Computed values

r2SCAN+rVV10 gives SrPa2Se6 in P-31m an energy offset between the first and second valence bands of 0.00 eV.

r2SCAN+rVV10 predicts that IrBi4 in I41/a has a (ρλ)_max (worst transport axis) of 25.6 ×10⁻¹⁶ Ω m².

HSE gives Pb6STe5 in P-1 a calculated largest spacing between adjacent energy levels near the Fermi level of 1.128 eV and a calculated energy gap between occupied and unoccupied states of 1.128 eV.

HSE predicts that the (110) face of Zr5TaZn4 in P4/mmm (7.1 Å thick film) has a WF of 4.11 eV.

r²SCAN predicts that V9S8 in P1 (T = 600 K) has a lattice thermal conductivity κL of an individual 100 nm crystallite along the a axis of 3.4 W/m·K, a b-axis lattice thermal conductivity of a single 100 nm grain of 2.1 W/m·K and an intragranular κ_lat along the c axis (grain size 100 nm) of 3.1 W/m·K.

r²SCAN gives Ti4Pd2In5 in P2/m an In 5p orbital occupancy per atom of 2.3 and a normalized first moment of the occupied In 5p projected density of states about EF of -3.23 eV.

r²SCAN gives Nb5Rh4Cu in P4/mmm a (ρλ)_max (worst transport axis) of 11.9 ×10⁻¹⁶ Ω m².

r2SCAN+rVV10 predicts that CoPt (001) [P4/mmm] on top of Ga2O3 (100) [C2/m] has a shortest nearest-neighbor distance across the interface of 2.15 Å and a dipole potential step across the interface of 0.289 eV.

r2SCAN+SOC predicts that ScVRh4Ga2 in P4/mmm has an orbital magnetic moment of vanadium with spins along c of -0.012 μ_B and an orbital magnetic moment of rhodium with spins along c of -0.003 μ_B.

r²SCAN predicts that Rh2SiSb in Pmn21 has a V/N of 16.2 Å³/atom.

PET-OMat-S (machine-learned potential) gives Al substituting for Cr in Cr3Ge in Pm-3n (1 in 24) a ΔE_sub of 0.78 eV.

HSE predicts that RbCsMgCl4 in I4mm has a calculated E_gap of 6.22 eV.

r2SCAN shifted to the HSE06 gap predicts that Bi3In4S10 in P-1 has a zero-frequency electronic refractive index of 3.08, a high-frequency dielectric constant ε∞ of 9.49, a refractive index n (λ = 589 nm) of 3.69, an optical anisotropy Δn in the long-wavelength limit of 0.062, a birefringence at 589 nm of 0.267 and a direct absorption onset at α = 1 μm⁻¹ of 1.98 eV.

r2SCAN+rVV10 with HSE06 band edges gives SrCN2 (01-12) [R-3m] with a CuBSe2 (101) [I-42d] overlayer a valence band offset Ev(CuBSe2) − Ev(SrCN2) of 1.66 eV and a conduction band offset Ec(CuBSe2) − Ec(SrCN2) of -0.400 eV.

r²SCAN gives BaPd2S3 in P41212 a formation energy relative to the convex hull of 18 meV/atom, a cohesive energy Ec of 4.29 eV atom⁻¹ and a crystallographic density Dx of 5.17 g/cm³.

r²SCAN gives HfVCo4 in F-43m a L* of 81, an a* coordinate in CIELAB color space of 3, a CIELAB yellow-blue coordinate b* of 0.00 and a C* of 3.